Simulation summary

Calculations on B7 N1 Sb6 (No. 146) with PET-OMat-S+D3(BJ) (machine-learned potential) (remark: without LO-TO splitting) yield a highest-frequency Γ mode without LO–TO splitting of 756 cm^-1.
With r2SCAN+U, we obtain for Fe2O(PO4) (C2/c) a modulus of rigidity of 69 GPa and a Young's modulus of 183 GPa.
With DFT (r2SCAN), we obtain for a (100)-oriented surface of nickel sulfarsenide (No. 198) (AsS termination above 2 Ni) a displacement of surface sulfur atoms away from the middle of the slab of 0.00 Å and a displacement of surface arsenic atoms away from the middle of the slab of 0.04 Å.
Calculations on As1 Cu1 Ge1 Te1 (No. 160) with DFT-PBEsol yield a frequency of the lowest Γ-point optical mode (negative values denote imaginary frequencies) of 45.36 cm^-1.